First-principles data

We ran r2SCAN+rVV10 on Ba2As (space group I4/mmm) and found that its bulk modulus (K) is 27 GPa.
When thortveitite-type Mn2As2O7 is calculated with r2SCAN+U, the bulk modulus (K) is 109 GPa.